Computed values

With r²SCAN+U, we obtain for monoclinic MgMnGe2O6 (#15) (300 K) a κph ∥ a of 7.0 W/mK, a κL,b of 6.8 W/mK and a κL along c of 9.9 W/mK.
Calculations on monoclinic ReOsGaAl2Si (#5) with HSEsol, of the electrons alone, at long wavelengths yield a linear birefringence of 0.470 and an optical index n of 4.205.
With r²SCAN, we obtain for Ni4Cu3Si (I4/mmm) an unscreened Drude plasma energy of 5.43 eV, a minimum unscreened ħω_p over polarizations of 4.80 eV, a lowest plasmon frequency of 16.01 eV, a localised surface plasmon Q factor (−ε1/ε2) for 633 nm light of 0.52, an opaque-surface solar absorptance α_sol of 35 % and a light transmittance τv of a 10 nm layer of 27 %.
With r²SCAN+rVV10, we obtain for orthorhombic Rb2LiCuCl4 (#70) a dNN(Cu–Cl) of 2.31 Å, a dNN(Li–Cl) of 2.34 Å and a dNN(Rb–Cl) of 3.34 Å.
Calculations on hexagonal Ba4OBr6 (#186) with HSE yield a high-frequency dielectric constant of 3.26, an optical index n of 1.81, a linear birefringence of 0.005, a reflectance in the transparent region below the gap of 0.082 and an optical polarizability of 37.2 Å³ per formula unit.
Calculations on orthorhombic La3Fe2Si7 (#65) with r²SCAN yield an E_f of -0.44 eV per atom.
With r²SCAN+U, we obtain for trigonal Zn2NiO3 (#164) a spin-spiral stabilization energy relative to the most stable collinear configuration of 1.3 meV per magnetic atom, a spin rotation per unit length along the spiral propagation direction of 254 ° per nm, a pitch length of the magnetic spiral of 14 Å and a deviation from collinearity of the nearest mutually rotated spins in the spin spiral of 76 degrees.
With r²SCAN, we obtain for orthorhombic YFe2AlC (#63) an average Bader charge of Y of 1.80 e, an average Bader charge of Fe of -0.65 e, an average Bader charge of Al of 1.04 e and an average Bader charge of C of -1.54 e.
With HSE, we obtain for monoclinic Ce2Th2Te7 (#8) a calculated lowest direct bandgap of 0.35 eV.
With HSE, we obtain for C12H12N2S2 (P21) a calculated band gap of 3.72 eV.
Calculations on rhombohedral Ag2AlGaO4 (#166) (SL with (m, n) = (1, 1)) with r²SCAN yield a volume per atom of 11.5 Å3/atom.
Calculations on LiAuCl4 (C2/c) with r²SCAN yield an average Bader volume per Li atom of 3.7 Å^3, an average Bader volume per Au atom of 19.5 Å^3 and an average Bader volume per Cl atom of 31.0 Å^3.
With r²SCAN+rVV10 with HSE06 band edges, we obtain for orthorhombic HfGe2(010) on an orthorhombic SrZrO3(010) substrate (remark: this method failed a lab check: a barrier's change between two metals on one substrate) an electron injection barrier of 1.03 eV and a hole injection barrier of 4.28 eV.
Calculations on tetragonal VZnGa (#129) with r²SCAN yield a reflection dip wavelength λ_dip of 610 nm and a reflectance at the dip of 58 %.
Calculations on BeCdSn2As4 (I-4) with r²SCAN+rVV10 yield a K/μ of 1.87, a longitudinal elastic wave velocity (vl) of 4.45 km/s, a shear wave velocity of 2.49 km/s, a Debye sound velocity vD of 2.77 km/s, a TD of 282 K and a minimum lattice thermal conductivity κ_min of 0.62 W/mK.
Calculations on rhombohedral ordered AlSb0.75As0.25 (#166) with LDA yield a lowest q = 0 optical phonon frequency ν_opt (minus sign if imaginary) of 59.40 1/cm.
Calculations on tetragonal Hf4NbN5 (#87) with r²SCAN yield a volume-specific absorption cross-section σ_abs/V of a small sphere in H₂O (400–700 nm) of 32 μm²/μm³ and a volume-specific absorption cross-section σ_abs/V of a small sphere in H₂O (700–1350 nm) of 1.7 μm²/μm³.
Calculations on tetragonal ZrCu4 (#87) with r²SCAN yield an average Bader volume per Zr atom of 13.3 Å^3 and an average Bader volume per Cu atom of 13.7 Å^3.
With r²SCAN, we obtain for a defect pair of a N dopant on an O site and an Y dopant on an Al site in α-Al2O3 (#167) an energy of the lowest-lying structure found with net charge -1 and pair distance 3.22 Å, referenced to the closest pair of -0.46 eV, an energy of the lowest-lying structure found with net charge -1 and pair distance 3.43 Å, referenced to the closest pair of -0.62 eV, an energy of the lowest-lying structure found with net charge -1 and pair distance 3.56 Å, referenced to the closest pair of -0.20 eV, an energy of the lowest-lying structure found with net charge -1 and pair distance 3.86 Å, referenced to the closest pair of -0.15 eV, an energy of the lowest-lying structure found with net charge -1 and pair distance 4.16 Å, referenced to the closest pair of -0.04 eV and an energy of the lowest-lying structure found with net charge -1 and pair distance 4.33 Å, referenced to the closest pair of -0.18 eV.
Calculations on BaMnCoAs2 (I-4m2) with r²SCAN yield a Fermi-level density of states of 0.14 per eV per atom.
With r²SCAN, we obtain for Cu2CdF8 (I422) a calculated band gap of 1.69 eV.
With r²SCAN+U, we obtain for monoclinic Ca2Mn3O8 (#12) a C11 of 222 GPa, a C12 of 74.9 GPa, a C13 of 99.3 GPa, a C22 of 258 GPa, a C23 of 112 GPa and a C33 of 251 GPa.
Calculations on Y5As2O10Cl (C2/m) with r²SCAN yield an E_hull of 0.0 meV atom⁻¹, a crystal binding energy relative to isolated atoms of 6.26 eV per atom and a crystal density of 5.05 g/cc.
With r²SCAN, we obtain for orthorhombic CaNiCu (#74) a volume-specific absorption cross-section σ_abs/V of a small sphere in H₂O (400–700 nm) of 22 μm²/μm³ and a volume-specific absorption cross-section σ_abs/V of a small sphere in H₂O (700–1350 nm) of 4.5 μm²/μm³.